Computed values

Formula	Symmetry	System	Functional	Result
Ti4ON3	#221	dilute Ba incorporated on the Ti sublattice (BaTi)	r2SCAN	ΔH_sol at saturation 8.52 eV; misfit volume ΔV 18.8 Å³ per solute atom
K2HgF6 (potassium mercury fluoride)	#164	-	r2SCAN	energy above the convex hull 0.0 meV per atom; cohesive energy E_c 2.83 eV/atom; calculated density 4.67 g/cc; formation enthalpy with spin-orbit coupling -2.013 eV/atom